DFT results

According to r²SCAN, orthorhombic CaAu₄In (Cmmm, No. 65) has an energy above hull of 68 meV/atom, a cohesive energy of 3.48 eV/atom, a states at Fermi level of 0.31 per eV per atom, an unenhanced Sommerfeld coefficient of 4.44 mJ/(mol K²), a density of 13.12 g/cm³ and a formation energy with spin-orbit coupling of -0.444 eV/atom.
According to r²SCAN, rhombohedral NiCu (R3̄m, No. 166) has an energy above hull of 30 meV/atom, a cohesive energy of 4.24 eV/atom, a states at Fermi level of 1.00 per eV per atom, an unenhanced Sommerfeld coefficient of 4.72 mJ/(mol K²) and a density of 9.28 g/cm³.
At the r²SCAN level, Sc2CoNi2 (Immm) shows an energy above hull of 85 meV/atom, a cohesive energy of 4.76 eV/atom, a states at Fermi level of 0.61 per eV per atom, an unenhanced Sommerfeld coefficient of 7.25 mJ/(mol K²) and a density of 5.80 g/cm³.
At the r²SCAN level, BiTiNbO6 (P1) shows a vibrational entropy (50 K) of 16.2 J/(mol K), a vibrational entropy (100 K) of 52.2 J/(mol K), a vibrational entropy (200 K) of 126.9 J/(mol K), a vibrational entropy (298 K) of 189.9 J/(mol K), a vibrational entropy (600 K) of 324.9 J/(mol K) and a vibrational entropy (1000 K) of 433.8 J/(mol K).
At the PBEsol+DMFT level, tetragonal Ta₂MoPd (P4/mmm, No. 123) shows an electronic heat capacity coefficient γ of 7.940 mJ/(mol K²).
According to r²SCAN, orthorhombic Mg₃Pt₂Ga (Ibam, No. 72) has an energy above hull of 103 meV/atom, a cohesive energy of 3.90 eV/atom, a states at Fermi level of 0.40 per eV per atom, an unenhanced Sommerfeld coefficient of 5.64 mJ/(mol K²), a density of 8.24 g/cm³ and a formation energy with spin-orbit coupling of -0.647 eV/atom.
According to r²SCAN, orthorhombic BaPd₂P (Cmmm, No. 65) has an energy above hull of 101 meV/atom, a cohesive energy of 4.24 eV/atom, a states at Fermi level of 0.27 per eV per atom, an unenhanced Sommerfeld coefficient of 2.60 mJ/(mol K²) and a density of 7.43 g/cm³.
At the r²SCAN level, orthorhombic BaHf₂N₃ (Immm, No. 71) shows an energy above hull of 40 meV/atom, a cohesive energy of 6.50 eV/atom, a states at Fermi level of 0.26 per eV per atom, an unenhanced Sommerfeld coefficient of 3.72 mJ/(mol K²), a density of 9.65 g/cm³ and a formation energy with spin-orbit coupling of -1.647 eV/atom.
According to r²SCAN+rVV10, harmonic, at constant volume, Ag2BeSiS4 (I-4) has a harmonic heat capacity at 298 K by r2SCAN of 168.8 J/(mol K).
According to r²SCAN, tetragonal HfIrPdGa (I4̄m2, No. 119) has an energy above hull of 55 meV/atom, a cohesive energy of 5.92 eV/atom, a states at Fermi level of 0.16 per eV per atom, an unenhanced Sommerfeld coefficient of 1.48 mJ/(mol K²), a density of 14.42 g/cm³ and a formation energy with spin-orbit coupling of -0.811 eV/atom.
At the r²SCAN level, ScIrPdSn (F-43m) shows an energy above hull of 50 meV/atom, a cohesive energy of 5.41 eV/atom, a states at Fermi level of 0.59 per eV per atom, an unenhanced Sommerfeld coefficient of 5.60 mJ/(mol K²), a density of 11.25 g/cm³ and a formation energy with spin-orbit coupling of -0.763 eV/atom.
According to r²SCAN, orthorhombic Ti₃FeB₇ (Cmcm, No. 63) has an energy above hull of 122 meV/atom, a cohesive energy of 6.48 eV/atom, a states at Fermi level of 0.33 per eV per atom, an unenhanced Sommerfeld coefficient of 8.6 mJ/(mol K²) and a density of 4.85 g/cm³.
At the PBEsol+DMFT level, cubic NbCo₂Zn (Fm3̄m, No. 225) ((001) biaxial strain, ε = +1.2%) shows an electronic heat capacity coefficient γ of 17.452 mJ/(mol K²).
At the r²SCAN+DMFT at 600 K with a fixed double counting level, Ti2Al4C5 (R-3m) shows a magnetic ions' share of the states at the poorer edge of the gap by DMFT, taken as 0 if there is no gap or a wide band sets it of 0.00 % and an electronic heat capacity coefficient by DMFT of 4 mJ/(mol K²).
At the r²SCAN level, hexagonal TaCr₂B₆ (P6/mmm, No. 191) shows an energy above hull of 22 meV/atom, a cohesive energy of 6.26 eV/atom, a states at Fermi level of 0.23 per eV per atom, an unenhanced Sommerfeld coefficient of 4.95 mJ/(mol K²), a density of 7.71 g/cm³ and a formation energy with spin-orbit coupling of -0.469 eV/atom.
At the r²SCAN level, rhombohedral MgRh₂RuO₆ (R3, No. 146) shows a vibrational entropy (50 K) of 6 J/(mol K), a vibrational entropy (100 K) of 29 J/(mol K), a vibrational entropy (200 K) of 95 J/(mol K), a vibrational entropy (298 K) of 159 J/(mol K), a vibrational entropy (600 K) of 306 J/(mol K) and a vibrational entropy (1000 K) of 427 J/(mol K).